CdSb2 [P-3m1]
functional: DFT-PBEsol
unit cell volume: 81.36 Å³
number of formula units Z: 1

ThN6 [P6_3/m]
functional: DFT-r2SCAN
unit cell volume: 252.1 Å³
number of formula units Z: 2

AuRbBr4 [C2/c]
functional: DFT-PBE
unit cell volume: 905.5 Å³
number of atoms in the cell: 24
volume per atom: 37.73 Å³

Ga4NSb3 [P3m1]
functional: DFT-r2SCAN
volume of the conventional unit cell: 195.7 Å³
number of formula units Z: 1